At the r2SCAN+rVV10 level, K2NbI4Br2 (C2/m) shows a largest on-site spin moment (sphere-integrated) of 0.68 μ_B.